Simulation summary

Ac(110)/MgSiAs2(101) junction by r²SCAN+rVV10 (remark: this method failed a lab check: work of separation) => work of separation 2.05 J/m²
ScSb(100)/CaH2(001) junction by r²SCAN+rVV10 (remark: this method failed a lab check: work of separation) => work of separation 0.82 J/m²
SrHg(100)/SrO2(001) junction by r²SCAN+rVV10 (remark: this method failed a lab check: work of separation) => work of separation 3.77 J/m²
Pm-3m BaMoO3(100) on I-43m Li3NbO4(100) by r²SCAN+rVV10 (remark: this method failed a lab check: work of separation) => work of separation 2.10 J/m²
Ir(111)/MgSb2O6(101) junction by r²SCAN+rVV10 (remark: this method failed a lab check: work of separation) => work of separation 1.20 J/m²
TiSi(001)/CdTe(110) junction by r²SCAN+rVV10 (remark: this method failed a lab check: work of separation) => work of separation 1.15 J/m²
V2AlC(0001)/AgInSe2(110) junction, coincidence cell 2 by r²SCAN+rVV10 (remark: this method failed a lab check: work of separation) => work of separation 2.65 J/m²
SnSe2(0001)/NdNbO4(22-1) junction by r²SCAN+rVV10 => work of separation 0.440 J/m², shortest distance across 2.63 Å, interface dipole -0.137 eV